| compound | space group | method | daylight through a 10 nm film [%] | width of hyperbolic range [eV] | mean interband ε2 from 800 to 2500 nm |
|---|---|---|---|---|---|
| Y2HfN3 | P-3m1 | DFT (r2SCAN) | 94 | 0.00 | 3.0 |
| PdF4 | Cmce, orthorhombic | r2SCAN+rVV10 | 75 | 0.00 | 5.3 |
| SrTe3 | P4/mmm, tetragonal | r2SCAN+rVV10 | 76 | 0.00 | 0.70 |
| ScHfN2 | P4/mmm, tetragonal | DFT (r2SCAN) | 89 | 0.00 | 0.90 |
| BiZrSi2O8 | I-4m2, tetragonal | DFT (r2SCAN) | 84 | 0.93 | 0.06 |
| KSr2Nb3O9 | P-3m1, trigonal | DFT (r2SCAN) | 98 | 0.00 | 0.37 |
| K2AgSnBr6 | I4/m | r2SCAN+rVV10 | 87 | 0.02 | 0.13 |
| Sr3Ag2Zn2 | C2/m, monoclinic | DFT (r2SCAN) | 43 | 0.00 | 35 |
| Pd2Cu2Al3 | R-3m, rhombohedral | DFT (r2SCAN) | 57 | 0.00 | 8.5 |
| Ca2Au3Sb | Pmm2, orthorhombic | DFT (r2SCAN) | 37 | 0.00 | 11 |
| BaSr2Zn2Ga2 | R-3m, rhombohedral | r2SCAN+rVV10 | 53 | 0.00 | 30 |
| Ca3Au4Zn4 | Immm, orthorhombic | DFT (r2SCAN) | 33 | 0.00 | 52 |
| MgSc3Zr2N6 | C2/m, monoclinic | DFT (r2SCAN) | 86 | 0.06 | 1.0 |
| Lu4AsS3 | I4/mmm, tetragonal | DFT (r2SCAN) | 83 | 0.00 | 3.5 |
| Sc2HfNbN4 | P2/m, monoclinic | DFT (r2SCAN) | 64 | 0.10 | 15 |
| Sr3Ca12Al | P4/mmm, tetragonal | DFT (r2SCAN) | 60 | 0.00 | 24 |
| KHg2F6 | C2/m, monoclinic | r2SCAN+rVV10 | 96 | 1.69 | 0.01 |
| Ba2IrCuN | P4/mmm, tetragonal | r2SCAN+rVV10 | 38 | 0.00 | 9.2 |
| Ag2AuTe3 | Immm, orthorhombic | DFT (r2SCAN) | 67 | 0.00 | 32 |
| Ba2CuZnSn2 | P-6m2, hexagonal | DFT (r2SCAN) | 57 | 0.13 | 21 |